Computed values

formula & symmetry & case & method & remark & result \\
\hline
CaCo2O2(PO4)2 & Fddd & - & r2SCAN+U & - & log moment slope with log volume 0.83; hydrostatic bulk modulus 115 GPa \\
SrAl3(BO3)4 & R32 & - & r2SCAN & - & electron effective mass 8.70 m_e \\
C24H18Cu2I2N4O3 & C2 & V_{H}, 4c position, (x, y, z) = (0.13, 0.89, 0.68), μi fixed by equilibrium with the crystal's decomposition products & r2SCAN+rVV10 with HSE06 band edges & further charges may be stable & formation energy with Fermi level in mid gap 1.42 eV \\
LaIrCuZn & R3m & - & v2-sregTM & - & density of states within about 0.2 eV of the Fermi level 0.512 states/eV per atom; mean Fermi velocity 4.204 10⁵ m/s \\
Ba3TeO4Cl2 & Amm2 & - & r2SCAN & - & electron density of states mass 2.7 m_e; effective density of conduction states at 300 K 1.1e+20 per cm³; distance to the next conduction band 0.66 eV; hole mass 4.8 m_e; hole density of states mass 6.2 m_e; effective density of valence states at 300 K 3.8e+20 per cm³ \\
Ag2Ga3Al & C2/m & - & r2SCAN & - & reflectance (450 nm) 75 %; reflectance (550 nm) 77 %; reflectance (633 nm) 75 %; reflectance (650 nm) 75 % \\
HfSnN2 & R3m & - & HSE06 & - & theoretical least direct gap 2.33 eV; theoretical band gap with spin-orbit coupling 1.50 eV \\
Cu2Co2TeO6 & C2/m & - & r2SCAN & - & largest spin moment on one atom 2.666 μB \\